Simulation summary

| Formula | Space group | Case | Functional | Remark | Result |
|---|---|---|---|---|---|
| maricite-type AgMgVO₄ | - | substitutional Tb impurity at the Ag site, chemical potentials set by the host's decomposition products | r2SCAN with HSE06 band edges | further charges may be stable | formation energy with the Fermi level at midgap 2.72 eV |
| MgFeGe₂O₆ | No. 15 | - | r2SCAN+U | - | Néel temperature 22 K; MFA critical temperature T_c 43 K; Weiss temperature θ_W 27 K; energy span of the magnon dispersion 9.9 meV; maximum spin-wave velocity 0.97 km s⁻¹; lowest magnon propagation speed 0.65 km s⁻¹ |
| LiH₂PO₂ | No. 12 | conduction electrons | HSE06 + SOC | - | 300 K Seebeck coefficient when doped to 1e+18 carriers per cubic centimeter -544 μV K⁻¹; 300 K Seebeck coefficient when doped to 1e+19 carriers per cubic centimeter -350 μV K⁻¹; 300 K Seebeck coefficient when doped to 1e+20 carriers per cubic centimeter -182 μV K⁻¹; 300 K Seebeck coefficient when doped to 1e+21 carriers per cubic centimeter -62 μV K⁻¹ |
| TiPtSi | No. 216 | - | r2SCAN + SOC | The undoped crystal's own electrons and holes change the coefficient by 10 μV/K or more up to 10¹⁹ per cm³ at 900 K, and the second set's often at heavier doping and lower temperature too. Those values hang on the gap, and on giving electrons and holes the same relaxation time. HSE06 gives these bands a gap of 1.55 eV | intrinsic S at 600 K -355 μV K⁻¹; intrinsic S at 900 K -223 μV K⁻¹ |